Calculated properties

We ran DFT-r2SCAN on BaBeTe2 (space group I-42d, no. 122) and found that its computed Eg^dir is 1.38 eV and its computed fundamental gap including spin–orbit effects is 1.31 eV.
When Cu3Ag3Zn2 (space group Pm) is calculated with DFT-r2SCAN, the reflectance at 450 nm is 62 %, the reflectance at 550 nm is 84 %, the reflectance at 633 nm is 89 % and the reflectance at 650 nm is 90 %.
When SrCaS2 (space group R-3m, no. 166) is calculated with DFT-PBEsol, the computed band-gap energy is 2.20 eV.
When a neutral Sc vacancy in ScVCr2O6 (space group R3) (40-atom cell) is calculated with DFT-PBEsol, the density of states N(E) averaged over approximately EF ± 0.4 eV is 0.329 states/eV per atom, the electron spin polarization in an energy window around EF is -62.02 %, the net spin magnetisation per cell is 19 μ_B and the maximum atom-resolved spin moment is 2.413 μ_B.
When Hg4Se3S (space group Pmn21, no. 31) is calculated with DFT-HSE06, the computed band-gap energy is 0.00 eV.
When Cs4CeY3S8 (space group R-3m, no. 166) is calculated with r2SCAN+rVV10, the cesium 5p occupation number per atom is 6.0, the cesium 5p band centre (filled states only, valence band top at zero) is -9.88 eV, the cerium 5d occupation number per atom is 1.7, the cerium 4f occupation number per atom is 1.2, the cerium 4f band centre (filled states only, valence band top at zero) is -0.29 eV and the yttrium 4d occupation number per atom is 1.7.
When BeTe (space group F-43m) is calculated with PBE0, the V/N is 22.4 Å^3/atom.
We ran DFT-r2SCAN on BiCdS2Br (space group C2/m, no. 12) and found that its principal component of the electric field gradient at the bismuth site is -34.0 ×10²¹ V/m², its asymmetry parameter η of the Bi EFG tensor is 0.16, its modulus of the bismuth nuclear quadrupole coupling e²Qq/h is 347 MHz, its highest Bi NQR frequency is 57.7 MHz, its principal component of the electric field gradient at the bromine site is -14.4 ×10²¹ V/m² and its asymmetry parameter η of the Br EFG tensor is 0.08.
We ran r2SCAN + SOC on LiCa2BiSe4 (space group P2/m, no. 10) and found that its band gap Eg including spin-orbit coupling (r2SCAN) is 1.24 eV.
When Ba3MnTa2O9 (space group P-3m1) is calculated with r2SCAN+U shifted to the HSE06 gap, the long-wavelength limit of the optical refractive index n∞ is 2.07, the electronic dielectric constant is 4.27, the real refractive index (589 nm) is 2.11, the Δn (long-wavelength limit) is 0.015, the optical birefringence at 589 nm is 0.016 and the νd is 33.
We ran DFT-HSE06 on the Mg_Al defect in Sr3AlAs3 (space group Cmce, no. 64) (remark: further charges may be stable) and found that its (-1/0) level relative to the valence band maximum is 0.10 eV and its (-1/0) level's depth below the conduction band minimum is 1.49 eV.
When BaGd2Sc2O7 (space group P42/mnm) is calculated with DFT-r2SCAN, the slope of ω(P) for the highest-energy phonon is 6.3 cm-1/GPa, the Grüneisen parameter of the highest-frequency mode is 1.30, the minimum mode Grüneisen parameter for frequencies at or above 50 cm-1 is 0.53 and the B0 is 148 GPa.
When Y2Ni3RhAs4 (space group P-4m2, no. 115) is calculated with DFT-r2SCAN, the reflectance at 450 nm is 47 %, the reflectance at 550 nm is 51 %, the reflectance at 633 nm is 52 % and the reflectance at 650 nm is 52 %.
When the P_Al defect in melt-quenched amorphous Al50N50 (mean value for the sites sampled) is calculated with DFT-r2SCAN (remark: the same calculation in HSE06 failed its lab check in oxides; a learned potential made the glass), the (+1/+2) level relative to the valence band maximum is 1.44 eV, the (0/+1) level relative to the valence band maximum is 0.82 eV, the (-1/0) level relative to the valence band maximum is 2.46 eV and the (0/+2) level relative to the valence band maximum is 1.13 eV.
We ran DFT-r2SCAN on Ca2Ga5Al3 (space group P-4m2, no. 115) and found that its Ca 3d PDOS at EF (states/eV/Ca atom) is 0.12, its Ga 4s PDOS at EF (states/eV/Ga atom) is 0.046, its Ga 4p PDOS at EF (states/eV/Ga atom) is 0.14 and its Al 3p PDOS at EF (states/eV/Al atom) is 0.15.
When Rb4Ce3S8 (space group R-3m, no. 166) is calculated with r2SCAN+rVV10, the hull distance is 108 meV/atom, the atomisation energy per atom is 4.50 eV per atom and the mass density is 3.44 g/cc.